Calculated properties

Ni₃FeCa₂Ge₄ (space group P4̄m2); r²SCAN; unit cell volume (10 atoms): 163.3 Å³
PbHfO3 (space group P4mm); r²SCAN; cell volume: 71.47 Å³; number of atoms in the cell: 5; volume per atom: 14.29 Å³
Zn₂CuNi (space group Fm3̄m); r²SCAN; cell volume V: 191.8 Å³; number of formula units Z: 4
Sr₂Ca₂SiGe (space group P4̄m2); TM; unit cell volume: 198.8 Å³; number of atoms in the cell: 6
NiLa₂O₅ (space group Cm); r2SCAN+U; unit cell volume (160 atoms): 2078 Å³; volume per atom: 12.99 Å³
ordered Hf₀.₅Ti₀.₅Si (space group Pmmm); PET-OMat-S (machine-learned potential); cell volume (4 atoms): 64.94 Å³
ReMn₂CoO₆ (space group P1̄); PBE+U; unit cell volume (Z = 2): 219.8 Å³
Ni₂HfSi₂ (space group I4/mmm); PET-OMat-S (machine-learned potential); volume of the unit cell: 135.3 Å³; number of formula units Z: 2
Pd₃K₂S₄ (space group Fmmm); r2SCAN+rVV10; conventional cell volume (Z = 4): 819.4 Å³
Na2HgF2 (space group I4/mmm); r2SCAN+rVV10; conventional cell volume: 163.0 Å³; number of atoms in the cell: 10
GaAlBa₆O₁₀ (space group I4̄2m); PBEsol; cell volume V: 595.2 Å³; number of atoms in the cell: 36
SiO₂ (space group Ima2); r2SCAN0; unit cell volume (Z = 4): 184.4 Å³
Cs2TiBr6 (space group Fm-3m); PET-OMat-S (machine-learned potential); unit cell volume: 1360 Å³; number of atoms in the cell: 36; volume per atom: 37.78 Å³
Cu5Zn4Tl (space group P4/mmm); PET-OMAD-S (machine-learned potential); unit cell volume: 134.6 Å³; number of formula units Z: 1
spinel ZnCr2S4 (space group Fd-3m); r2SCAN0; cell volume (56 atoms): 1001 Å³
W₂ThYN₆ (space group R32); r²SCAN; cell volume (hexagonal axes): 365.7 Å³; number of atoms in the cell: 30
Ir2ZnAl (space group P4/mmm); SevenNet-0 (machine-learned potential); volume of the conventional unit cell: 56.56 Å³; number of atoms in the cell: 4; volume per atom: 14.14 Å³
Ga₂EuH₈ (space group C2/m); r²SCAN; unit cell volume: 272.1 Å³; number of formula units Z: 2
face-centered cubic Zr; MS1; cell volume (4 atoms): 92.80 Å³; volume per atom: 23.20 Å³
Si (space group Ia3̄); HSE12s; conventional cell volume (16 atoms): 288.6 Å³
hexagonal perovskite MgCsCl₃; PET-OMat-S (machine-learned potential); volume of the unit cell (Z = 2): 301.5 Å³
Hg₂Sr₂SeS₃ (space group Pm); PBEsol; unit cell volume: 233.6 Å³; number of formula units Z: 1; volume per atom: 29.20 Å³
NiHf₂La (space group P4/mmm); PBEsol; cell volume (Z = 1): 82.30 Å³
MoGeHf (space group I4mm); PBE; unit cell volume: 105.3 Å³; number of atoms in the cell: 6
Hf4NbN5 (space group I4/m); r²SCAN; unit cell volume: 229.0 Å³; number of formula units Z: 2; volume per atom: 11.45 Å³
FeCaSi₂O₆ (space group P1̄); r2SCAN+U; cell volume V: 363.0 Å³; number of atoms in the cell: 30
Ga₃NiLa₄ (space group Pmm2); r2SCAN+rVV10; unit-cell volume (Z = 1): 208.1 Å³
ZrTiSi2 (space group Pmmm); LDA; unit cell volume: 62.07 Å³; number of formula units Z: 1
NiCuKO₃ (space group C2/c); r²SCAN; unit-cell volume (Z = 4): 328.8 Å³
Na₂Te (space group Fm3̄m); PBEsol; volume of the unit cell: 380.3 Å³; number of formula units Z: 4
rhombohedral perovskite MnLaO₃; r²SCAN; volume of the unit cell (hexagonal axes): 359.1 Å³; number of atoms in the cell: 30
SiGe (space group Imm2); CHGNet 0.3.0 (machine-learned potential); unit cell volume: 354.3 Å³; number of formula units Z: 8